Calculated properties

Calculations on Ga2Ta5Ge (No. 140) with r2SCAN meta-GGA yield a unit cell volume of 529.6 Å³ and a number of atoms in the cell of 32. With r2SCAN meta-GGA, we obtain for CuNd2RbS4 (No. 63) a unit cell volume (Z = 4) of 810.6 Å³. Calculations on NiUSb (No. 194) with MACE-MPA-0 (machine-learned potential) yield a unit cell volume (6 atoms) of 115.7 Å³. With SevenNet-0 (machine-learned potential), we obtain for PtZrPb3O7 (No. 107) a unit cell volume of 365.1 Å³ and a number of atoms in the cell of 24. Calculations on HgTl2PbCl4 (C2/m) with DFT (PBEsol) yield a cell volume V of 471.5 Å³ and a number of atoms in the cell of 16. Calculations on Al2Hg3Se6 (No. 146) with r2SCAN meta-GGA yield a unit cell volume (hexagonal axes) of 917.4 Å³ and a number of atoms in the cell of 33. With SCAN, we obtain for antifluorite dilithium selenide a unit cell volume of 215.5 Å³ and a number of atoms in the cell of 12. With PET-MAD-S 1.6 (machine-learned potential), we obtain for elemental manganese (No. 213) a unit cell volume of 212.2 Å³, a number of atoms in the cell of 20 and a volume per atom of 10.61 Å³. With r2SCAN meta-GGA, we obtain for BeTbGe (No. 194) a volume of the unit cell of 108.3 Å³ and a number of atoms in the cell of 6. Calculations on InAl3Sb4 (No. 215) with r2SCAN+D3(BJ) yield a unit-cell volume of 243.1 Å³ and a number of formula units Z of 1. Calculations on Hg4Zn4S4TeSe3 (No. 156) with DFT (PBE) yield a conventional cell volume of 415.2 Å³ and a number of formula units Z of 1. With DFT (PBEsol), we obtain for VNb3O8 (No. 47) (remark: doubtful) a cell volume V (Z = 1) of 135.3 Å³ and a volume per atom of 11.28 Å³. Calculations on magnesium aluminium oxide (No. 74) with r2SCAN meta-GGA yield a cell volume V (28 atoms) of 259.6 Å³ and a volume per atom of 9.270 Å³. With r2SCAN+rVV10, we obtain for VZrTe4 (No. 10) a unit cell volume (6 atoms) of 169.1 Å³. Calculations on AuAg3Ca4P4 (No. 44) with DFT (PBEsol) yield a unit cell volume (Z = 2) of 484.6 Å³. Calculations on Au3Ag3Sb2 (Pmm2) with PET-MAD-S 1.6 (machine-learned potential) (remark: doubtful: it relaxed to a cell whose proportions differ from the given one's by over 8%) yield a unit-cell volume (Z = 1) of 161.4 Å³. With r2SCAN+rVV10, we obtain for SnBa3S (No. 63) a cell volume of 808.0 Å³ and a number of atoms in the cell of 20. With BEEF-vdW, we obtain for NbWS2Se2 (No. 38) a cell volume of 258.4 Å³ and a number of atoms in the cell of 12. With DFT (PBEsol), we obtain for Na2BaGeSSe3 (No. 8) a unit-cell volume of 410.7 Å³ and a number of formula units Z of 2. Calculations on D022-Ga3Ti (No. 139) with r2SCAN+rVV10 yield a unit-cell volume (8 atoms) of 122.2 Å³. Calculations on tetragonal lanthanum orthovanadate (No. 141) with DFT (PBEsol) yield a volume of the unit cell of 358.3 Å³ and a number of atoms in the cell of 24. With DFT (PBEsol), we obtain for HfZrMoO6 (Cm) a unit cell volume (Z = 2) of 198.3 Å³. With r2SCAN meta-GGA, we obtain for Sr2Sc2B4O11 (No. 2) a unit cell volume of 220.6 Å³ and a number of formula units Z of 1. Calculations on Cu9NiPt2 (No. 65) with EAM (force field) yield a cell volume V of 279.9 Å³ and a number of atoms in the cell of 24. With MACE-MPA-0 (machine-learned potential), we obtain for α-ThSi2-type LaGe2 (I41/amd) a unit cell volume (Z = 4) of 292.6 Å³. With vdW-DF-C09, we obtain for 1T-HfS2 (P-3m1) a unit cell volume (3 atoms) of 64.09 Å³ and a volume per atom of 21.36 Å³. With DFT (PBEsol), we obtain for t-hafnium(IV) oxide a volume of the unit cell (Z = 2) of 65.73 Å³ and a volume per atom of 10.96 Å³. Calculations on OsBa2H6 (No. 225) with vdW-DF2 yield a conventional cell volume of 558.3 Å³ and a number of atoms in the cell of 36. Calculations on NiTiSi4 (No. 166) with DFT (PBEsol) yield a unit-cell volume (hexagonal axes) of 260.2 Å³, a number of atoms in the cell of 18 and a volume per atom of 14.46 Å³. Calculations on Ga5As4Sb (No. 160) with GFN1-xTB (tight binding) yield a unit cell volume (hexagonal axes) of 751.9 Å³, a number of atoms in the cell of 30 and a volume per atom of 25.06 Å³. With HSE06 hybrid DFT, we obtain for Ba4Mo3O10 (I4/mmm) a unit-cell volume (34 atoms) of 485.2 Å³. Calculations on SnIr (No. 221) with PET-OMAD-S (machine-learned potential) yield a conventional cell volume of 34.15 Å³ and a number of formula units Z of 1.